First-principles data

## hexagonal Ti4ZnInO2 (space group P-6m2, No. 187)
HSE06 results
atomic volume: 13.5 Å3/atom

## tetragonal Pt8In2P (space group P4/mmm, No. 123)
r2SCAN, harmonic results
ω_max (r2SCAN): 324 cm-1
softest cell-doubling zone-boundary phonon in r2SCAN (imaginary frequencies given as negative): 23 cm-1
first phonon band gap edge ratio from r2SCAN (upper/lower, 1 when there is no gap): 1.39
RMS displacement of Pt along one axis at 0 K (r2SCAN): 0.03077 Å
average force constant of the Pt atoms from the r2SCAN meta-GGA: 154 N/m
RMS displacement of Pt along one axis at 298 K (r2SCAN): 0.075 Å